Simulation summary

formula & symmetry & case & theory & remark & result \\
\hline
Lu(OH)2Cl & P21/m & at 300 K & r2SCAN+rVV10 & - & lattice thermal conductivity within one 100 nm grain (a) 3.6 W/(m K); lattice thermal conductivity within one 100 nm grain (b) 6.4 W/(m K) \\
tetragonal Sr4PtTi3O12 & P4/m & temp. 300 K & r2SCAN & - & lattice thermal conductivity within one 100 nm grain (a) 3.5 W/(m K); lattice thermal conductivity within one 100 nm grain (b) 3.5 W/(m K); lattice thermal conductivity within one 100 nm grain (c) 3.5 W/(m K) \\
CuCr3(PO4)4 & Pm & at 300 K & r2SCAN+U & - & lattice thermal conductivity within one 100 nm grain (a) 6.4 W/(m K); lattice thermal conductivity within one 100 nm grain (b) 7.0 W/(m K); lattice thermal conductivity within one 100 nm grain (c) 5.4 W/(m K) \\
Mg2ZnF6 & P-3m1 & at 300 K & r2SCAN & - & lattice thermal conductivity within one 100 nm grain (a) 3.5 W/(m K); lattice thermal conductivity within one 100 nm grain (b) 3.5 W/(m K); lattice thermal conductivity within one 100 nm grain (c) 2.7 W/(m K) \\
monoclinic GeS & P2_1/m & temp. 300 K & r2SCAN+rVV10 & - & lattice thermal conductivity within one 100 nm grain (a) 2.4 W/(m K); lattice thermal conductivity within one 100 nm grain (b) 6.3 W/(m K); lattice thermal conductivity within one 100 nm grain (c) 1.4 W/(m K) \\
rhombohedral La2MgNiO6 & R-3 & temp. 300 K & r2SCAN+U & - & lattice thermal conductivity within one 100 nm grain (a) 2.5 W/(m K); lattice thermal conductivity within one 100 nm grain (b) 2.5 W/(m K); lattice thermal conductivity within one 100 nm grain (c) 3.0 W/(m K) \\
Ba2La2NiTe2O12 & R-3 & at 300 K & r2SCAN+U & - & lattice thermal conductivity within one 100 nm grain (a) 2.2 W/(m K); lattice thermal conductivity within one 100 nm grain (b) 2.2 W/(m K); lattice thermal conductivity within one 100 nm grain (c) 1.8 W/(m K) \\
rhombohedral CaYAsSe & R3m & temp. 600 K & r2SCAN+rVV10 & - & lattice thermal conductivity within one 100 nm grain (a) 4.0 W/(m K); lattice thermal conductivity within one 100 nm grain (b) 4.0 W/(m K); lattice thermal conductivity within one 100 nm grain (c) 2.5 W/(m K) \\
Sr7CaPd2O12 & R32 & at 600 K & r2SCAN & - & lattice thermal conductivity within one 100 nm grain (a) 1.7 W/(m K); lattice thermal conductivity within one 100 nm grain (b) 1.7 W/(m K); lattice thermal conductivity within one 100 nm grain (c) 2.2 W/(m K) \\
MnIrS3 & R-3 & at 600 K & r2SCAN & metallic, and in good metals electrons carry most of the heat; the lattice part leaves out scattering by electrons, so may be too high & lattice thermal conductivity within one 100 nm grain (a) 2.5 W/(m K); lattice thermal conductivity within one 100 nm grain (b) 2.5 W/(m K); lattice thermal conductivity within one 100 nm grain (c) 1.5 W/(m K) \\
SrAcAl3O7 & Cmm2 & at 300 K & r2SCAN & - & lattice thermal conductivity within one 100 nm grain (a) 2.6 W/(m K); lattice thermal conductivity within one 100 nm grain (b) 3.0 W/(m K); lattice thermal conductivity within one 100 nm grain (c) 2.0 W/(m K) \\
MgCr2SnSe6 & R3 & at 300 K & r2SCAN & - & lattice thermal conductivity within one 100 nm grain (a) 2.5 W/(m K); lattice thermal conductivity within one 100 nm grain (b) 2.5 W/(m K); lattice thermal conductivity within one 100 nm grain (c) 2.7 W/(m K) \\
Rb2Pt(IO3)6 & R-3 & at 600 K & r2SCAN & - & lattice thermal conductivity within one 100 nm grain (a) 0.88 W/(m K); lattice thermal conductivity within one 100 nm grain (b) 0.88 W/(m K); lattice thermal conductivity within one 100 nm grain (c) 0.83 W/(m K) \\
orthorhombic Ho2SiO4Se & Pbcm & temp. 600 K & r2SCAN & - & lattice thermal conductivity within one 100 nm grain (a) 1.2 W/(m K); lattice thermal conductivity within one 100 nm grain (b) 1.9 W/(m K); lattice thermal conductivity within one 100 nm grain (c) 1.2 W/(m K) \\
rhombohedral Li7SbO6 & R3 & temp. 300 K & r2SCAN & - & lattice thermal conductivity within one 100 nm grain (a) 3.3 W/(m K); lattice thermal conductivity within one 100 nm grain (b) 3.3 W/(m K); lattice thermal conductivity within one 100 nm grain (c) 4.5 W/(m K) \\
trigonal NiTa2O6 & P321 & temp. 600 K & r2SCAN+U & - & lattice thermal conductivity within one 100 nm grain (a) 2.5 W/(m K); lattice thermal conductivity within one 100 nm grain (b) 2.5 W/(m K); lattice thermal conductivity within one 100 nm grain (c) 3.6 W/(m K) \\
hexagonal Y3CuGeSe7 & P6_3 & temp. 300 K & r2SCAN & - & lattice thermal conductivity within one 100 nm grain (a) 1.0 W/(m K); lattice thermal conductivity within one 100 nm grain (b) 1.0 W/(m K); lattice thermal conductivity within one 100 nm grain (c) 1.1 W/(m K) \\
orthorhombic Gd2CuO4 & Cmce & temp. 300 K & r2SCAN & - & lattice thermal conductivity within one 100 nm grain (a) 3.9 W/(m K); lattice thermal conductivity within one 100 nm grain (b) 5.5 W/(m K); lattice thermal conductivity within one 100 nm grain (c) 6.3 W/(m K) \\
monoclinic Y2Ti4O11 & C2/c & temp. 600 K & r2SCAN & - & lattice thermal conductivity within one 100 nm grain (a) 1.4 W/(m K); lattice thermal conductivity within one 100 nm grain (b) 2.0 W/(m K); lattice thermal conductivity within one 100 nm grain (c) 1.8 W/(m K) \\
tetragonal Ca3Mn2Ge3O12 & I4_1/a & temp. 600 K & r2SCAN+U & - & lattice thermal conductivity within one 100 nm grain (a) 2.0 W/(m K); lattice thermal conductivity within one 100 nm grain (b) 2.0 W/(m K); lattice thermal conductivity within one 100 nm grain (c) 1.8 W/(m K) \\
monoclinic SrCaCoN2 & C2/m & temp. 300 K & r2SCAN & - & lattice thermal conductivity within one 100 nm grain (a) 3.4 W/(m K); lattice thermal conductivity within one 100 nm grain (b) 4.6 W/(m K); lattice thermal conductivity within one 100 nm grain (c) 4.0 W/(m K) \\
trigonal EuSnTeO6 & P312 & temp. 300 K & r2SCAN & - & lattice thermal conductivity within one 100 nm grain (a) 4.5 W/(m K); lattice thermal conductivity within one 100 nm grain (b) 4.5 W/(m K); lattice thermal conductivity within one 100 nm grain (c) 2.6 W/(m K) \\
monoclinic Y2MgTe4 & C2/m & temp. 300 K & r2SCAN+rVV10 & - & lattice thermal conductivity within one 100 nm grain (a) 1.2 W/(m K); lattice thermal conductivity within one 100 nm grain (b) 2.2 W/(m K); lattice thermal conductivity within one 100 nm grain (c) 1.5 W/(m K) \\
Mg14CoMnO16 & P4/mmm & at 300 K & r2SCAN+U & - & lattice thermal conductivity within one 100 nm grain (a) 12 W/(m K); lattice thermal conductivity within one 100 nm grain (b) 12 W/(m K); lattice thermal conductivity within one 100 nm grain (c) 14 W/(m K) \\
orthorhombic FeOF & Pmn2_1 & temp. 600 K & r2SCAN+U & - & lattice thermal conductivity within one 100 nm grain (a) 4.3 W/(m K); lattice thermal conductivity within one 100 nm grain (b) 2.5 W/(m K); lattice thermal conductivity within one 100 nm grain (c) 3.2 W/(m K) \\
CuFeAsO6 & C2/c & at 300 K & r2SCAN+U & - & lattice thermal conductivity within one 100 nm grain (a) 9.4 W/(m K); lattice thermal conductivity within one 100 nm grain (b) 9.5 W/(m K); lattice thermal conductivity within one 100 nm grain (c) 4.8 W/(m K) \\
orthorhombic Sr3AcMn2O8 & Amm2 & temp. 300 K & r2SCAN+U & metallic, and in good metals electrons carry most of the heat; the lattice part leaves out scattering by electrons, so may be too high & lattice thermal conductivity within one 100 nm grain (a) 3.5 W/(m K); lattice thermal conductivity within one 100 nm grain (b) 3.6 W/(m K); lattice thermal conductivity within one 100 nm grain (c) 2.5 W/(m K) \\
orthorhombic CuScS2 & Pnma & temp. 300 K & r2SCAN & - & lattice thermal conductivity within one 100 nm grain (a) 1.4 W/(m K); lattice thermal conductivity within one 100 nm grain (b) 1.8 W/(m K); lattice thermal conductivity within one 100 nm grain (c) 1.3 W/(m K) \\
tetragonal Li2Ag2TiS4 & I-42m & temp. 300 K & r2SCAN & - & lattice thermal conductivity within one 100 nm grain (a) 1.1 W/(m K); lattice thermal conductivity within one 100 nm grain (b) 1.1 W/(m K); lattice thermal conductivity within one 100 nm grain (c) 0.57 W/(m K) \\
rhombohedral Zn3ScGaO6 & R3m & temp. 300 K & r2SCAN & - & lattice thermal conductivity within one 100 nm grain (a) 14 W/(m K); lattice thermal conductivity within one 100 nm grain (b) 14 W/(m K); lattice thermal conductivity within one 100 nm grain (c) 4.0 W/(m K) \\
orthorhombic Yb(OH)2Cl & Pnma & temp. 300 K & r2SCAN+rVV10 & - & lattice thermal conductivity within one 100 nm grain (b) 6.0 W/(m K); lattice thermal conductivity within one 100 nm grain (c) 3.3 W/(m K) \\
chalcopyrite BeSiP2 & - & temp. 600 K & r2SCAN & - & lattice thermal conductivity within one 100 nm grain (a) 20 W/(m K); lattice thermal conductivity within one 100 nm grain (b) 20 W/(m K); lattice thermal conductivity within one 100 nm grain (c) 19 W/(m K) \\